[HSEsol] Sn4SCl6 (space group Imm2): magnetic moment = 0.0 Bohr magnetons per atom
[r2SCAN meta-GGA] Rb (space group Im-3m): density of states N(E) averaged over approximately EF ± 0.2 eV = 0.819 states/eV per atom, avg. Fermi velocity vF = 8.249 10⁵ m/s, orientationally averaged unscreened plasma frequency = 3.830 eV, mean ρ0 × λ over crystal directions = 26.34 10⁻¹⁶ Ω m²; vs observed: plasma energy = 3.65 eV (from optical plasma edge, core polarisation neglected)
[optB88-vdW] lithium ditungstate (space group P-1), +1% biaxial strain in the (001) plane: strain energy = 0.825 meV/atom, avg. in-plane stress (+ = tension) = 1.141 GPa
[HSE06 hybrid DFT] K2Be5H12 (space group Cm): calculated electronic band gap = 3.8 eV